Simulation summary

compound & symmetry & case & functional & remark & result & experiment \\
\hline
CaV(BO$_3$)$_2$ & P$\bar{1}$ & at 300 K & r²SCAN+U & - & lattice thermal conductivity (κ$_l$) along [100] 10 W/m-K; b-direction phonon thermal conductivity k$_{ph}$ 10 W/m-K; lattice thermal conductivity κ$_l$ in the c direction 6.5 W/m-K & - \\
Ba$_2$YInSe$_5$ & Cmc2$_1$ & at 600 K & r²SCAN+rVV10 & - & κ$_L$ 0.93 W/m-K; lattice thermal conductivity without isotope scattering 0.93 W/m-K; phonon thermal conductivity κ$_{ph}$ in grains of size 100 nm 0.80 W/m-K; phonon thermal diffusivity D$_{ph}$ 0.67 mm²/s; C$_V$/V 1.38 MJ/(m³ K); mode-heat-capacity-weighted average anharmonic linewidth as a percentage of frequency 3.4 & - \\
ZnIn$_2$Te$_2$S$_2$ & P1 & at 300 K & r²SCAN+rVV10 & - & κ$_L$ 5.4 W/m-K; lattice thermal conductivity without isotope scattering 5.5 W/m-K; phonon thermal conductivity κ$_{ph}$ in grains of size 100 nm 2.6 W/m-K; phonon thermal diffusivity D$_{ph}$ 3.9 mm²/s; C$_V$/V 1.37 MJ/(m³ K); mode-heat-capacity-weighted average anharmonic linewidth as a percentage of frequency 1.7 & - \\
W(PO4)F & C2/c & at 600 K & r²SCAN+U & - & lattice thermal conductivity (κ$_l$) along [100] 2.0 W/m-K; b-direction phonon thermal conductivity k$_{ph}$ 1.5 W/m-K; lattice thermal conductivity κ$_l$ in the c direction 2.0 W/m-K & - \\
KSrVO4 & P212121 & at 600 K & r²SCAN & - & κ$_L$ 1.0 W/m-K; lattice thermal conductivity without isotope scattering 1.0 W/m-K; phonon thermal conductivity κ$_{ph}$ in grains of size 100 nm 0.98 W/m-K; phonon thermal diffusivity D$_{ph}$ 0.41 mm²/s; C$_V$/V 2.49 MJ/(m³ K) & - \\
ScPSe4 & C2/m & at 600 K & r²SCAN+rVV10 & - & lattice thermal conductivity (κ$_l$) along [100] 1.6 W/m-K; b-direction phonon thermal conductivity k$_{ph}$ 0.84 W/m-K; lattice thermal conductivity κ$_l$ in the c direction 0.37 W/m-K & - \\
xenotime-type dysprosium arsenate & - & at 600 K & r²SCAN & - & κ$_L$ 5.4 W/m-K; lattice thermal conductivity without isotope scattering 5.4 W/m-K; phonon thermal conductivity κ$_{ph}$ in grains of size 100 nm 4.1 W/m-K; phonon thermal diffusivity D$_{ph}$ 1.9 mm²/s; C$_V$/V 2.88 MJ/(m³ K); mode-heat-capacity-weighted average anharmonic linewidth as a percentage of frequency 2.9 & - \\
orthorhombic copper germanium selenide & - & at 300 K & r²SCAN & - & lattice thermal conductivity (κ$_l$) along [100] 5.7 W/m-K; b-direction phonon thermal conductivity k$_{ph}$ 5.8 W/m-K; lattice thermal conductivity κ$_l$ in the c direction 5.3 W/m-K & thermal conductivity = 2.4 W/(m K) (polycrystal, 298 K) \\
PtSi3As2 & P1 & at 300 K & r²SCAN & - & lattice thermal conductivity (κ$_l$) along [100] 24 W/m-K; b-direction phonon thermal conductivity k$_{ph}$ 26 W/m-K; lattice thermal conductivity κ$_l$ in the c direction 24 W/m-K & - \\
HoIrGe$_2$ & Immm & at 300 K & r²SCAN & metallic, and in good metals electrons carry most of the heat; the lattice part leaves out scattering by electrons, so may be too high & lattice thermal conductivity (κ$_l$) along [100] 5.2 W/m-K; b-direction phonon thermal conductivity k$_{ph}$ 5.5 W/m-K; lattice thermal conductivity κ$_l$ in the c direction 3.2 W/m-K & - \\
HfTi$_2$Ni$_3$PdAs$_4$ & Pm & at 300 K & r²SCAN & metallic, and in good metals electrons carry most of the heat; the lattice part leaves out scattering by electrons, so may be too high & κ$_L$ 4.5 W/m-K; lattice thermal conductivity without isotope scattering 4.5 W/m-K; phonon thermal conductivity κ$_{ph}$ in grains of size 100 nm 2.7 W/m-K; phonon thermal diffusivity D$_{ph}$ 1.8 mm²/s; C$_V$/V 2.48 MJ/(m³ K); mode-heat-capacity-weighted average anharmonic linewidth as a percentage of frequency 1.2 & - \\
Y$_3$CuSiSe$_7$ & P6$_3$ & at 600 K & r²SCAN & - & lattice thermal conductivity (κ$_l$) along [100] 0.83 W/m-K; b-direction phonon thermal conductivity k$_{ph}$ 0.83 W/m-K; lattice thermal conductivity κ$_l$ in the c direction 0.83 W/m-K & - \\